Compound	Functional	Remark	Result
WS2–MoS2 alloy (25% MoS2) doped with Hf to 10^19 cm⁻³ and grown at 1100 °C at anion share 0.6	VASP (PBEsol)	-	solid solubility as log10(atoms/cm³) 17.87; thermodynamic supersaturation 0.368 eV
CuInSe2–CuGaSe2 alloy (30% CuGaSe2) doped with Zn to 10^18 cm⁻³ and grown at 900 °C at anion share 1 and copper share 1	VASP (PBEsol with hybrid band edges)	a lower limit	solid solubility as log10(atoms/cm³) 21.50
CuBr co-doped with 10^15.1 cm⁻³ Li and 10^15 cm⁻³ Cd and grown at 350 °C with an anion share of 0.75	VASP (PBEsol with hybrid band edges)	a lower limit	solid solubility as log10(atoms/cm³) 21.50
AlAs, doped with 10^17.2 cm⁻³ Be and 10^19.1 cm⁻³ Te, grown at 900 °C with anion share 0.1	VASP (PBEsol)	-	solid solubility as log10(atoms/cm³) 19.38; thermodynamic supersaturation -0.408 eV
GaP–GaAs alloy (30% GaAs) doped with Mg to 10^18 cm⁻³, grown at 1000 °C, anion share 0.9 and a hydrogen partial pressure of 10^−1 bar, with a post-growth anneal at 550 °C	HSE (33% exact exchange) defect and phase energies in mass action	-	solid solubility as log10(atoms/cm³) 18.36; thermodynamic supersaturation -0.176 eV
SiC (polytype 4H, dopant Ga, dopant concentration 10^17/cm³, growth temp. 1425 °C, anion share 0.8)	HSE06 defect energies in mass action	-	solid solubility as log10(atoms/cm³) 17.91; thermodynamic supersaturation -0.551 eV
N-doped SnS (10^17.5 cm⁻³) grown at 400 °C with an anion share of 1	VASP (PBEsol)	an upper limit	solid solubility as log10(atoms/cm³) 10.00
InP, doped with 10^15.5 cm⁻³ Mg, grown at 600 °C with anion share 0.7	HSE (33% exact exchange) defect and phase energies in mass action	-	solid solubility as log10(atoms/cm³) 17.96; thermodynamic supersaturation -0.608 eV